| compound | space group | case | method | remark | defect formation energy [eV] |
|---|---|---|---|---|---|
| Ta2RuNiSi2 | R3m | neutral Si-on-Ni antisite, 24-atom cell, from the pure elements | SevenNet-0 (machine-learned potential) | - | 1.31 |
| SrCaSn2O6 | Pmn21 | neutral Sr vacancy, Sr-rich | r2SCAN | - | 10.21 |
| MgHgZnS₃ | P3m1 | neutral Znᵢ center, relative to the pure elements, supercell of 48 atoms | HSE06 | doubtful: it includes the strain energy of another functional's geometry | 1.63 |
| La₈P₃NTe₄ | R3̄m | neutral V_Te center (site 2 of 2), relative to the pure elements, supercell of 32 atoms | HSE06 | doubtful: it includes the strain energy of another functional's geometry | 4.06 |
| Sr8AuAs5 | I-4 | neutral As interstitial, 28-atom cell, from the pure elements | HSE06 | doubtful: it includes the strain energy of another functional's geometry | 0.22 |
| Zr4GaC3 | P63/mmc | neutral Ga-on-Zr antisite (6-fold site), 48-atom cell, from the pure elements | r2SCAN | - | 5.50 |
| 3R-indium(II) selenide | - | neutral V_In center, In-rich conditions | r2SCAN+rVV10 | - | 2.47 |
| wurtzite-derived Zn₂PN₃ | - | neutral V_Zn center, Zn-rich conditions | r2SCAN | - | 4.60 |